DFT results

Co63B25Zr12 glass
functional: r2SCAN meta-GGA
remark: a learned potential made the glass
density: 7.856 g/cm3
energy of formation from the elements: -0.118 eV per atom

I4/m Ti5Se4(100)/Imma Zn2SnO4(010) [spinel (110)] contact
functional: r²SCAN+rVV10 with HSE06 band edges
remark: this method failed a lab check: a barrier's change between two metals on one substrate
Ec − EF at the interface: 0.0256 eV
EF − Ev at the interface: 2.79 eV

Y2H2ClI3 (space group P3m1, trigonal)
functional: rVV10
me*: 0.97 mₑ

K2Hg2SO3Cl4 (space group P21/m, monoclinic)
functional: r2SCAN meta-GGA
3p orbital population per S atom (occupied states): 1.9
sulfur 3p band centre (filled states only, valence band top at zero): -6.58 eV
3p orbital population per Cl atom (occupied states): 5.6
chlorine 3p band centre (filled states only, valence band top at zero): -2.06 eV

Ru5Ta2As (space group Pbam, orthorhombic)
functional: r2SCAN meta-GGA
ΔEf: -0.41 eV per atom

ordered In0.8Ga0.2P (space group I-4, tetragonal)
functional: DFT-LDA
minimum optical phonon frequency ω_min at the Γ point (imaginary modes negative): 77.62 cm-1

InScMn2O6 (space group R3, rhombohedral)
functional: r²SCAN+U
ΔEf: -2.43 eV per atom

PdCa4N (space group C2/c, monoclinic)
functional: r2SCAN meta-GGA
optical absorption per unit volume of a small spherical particle in water between 400 and 700 nm: 33 μm²/μm³
optical absorption per unit volume of a small spherical particle in water between 700 and 1350 nm: 13 μm²/μm³